Simulation summary

DFT-PBEsol run on Ba₂AuAl₂ [R-3m, No. 166] finished: Drude plasma energy (in the basal plane) = 3.547 eV, Drude plasma energy (along c) = 2.076 eV, resistivity times mean free path, ρλ (mean over directions) = 20.32 10⁻¹⁶ Ω m², resistivity times mean free path, ρλ (in the basal plane) = 16.11 10⁻¹⁶ Ω m², resistivity times mean free path, ρλ (along c) = 42.58 10⁻¹⁶ Ω m²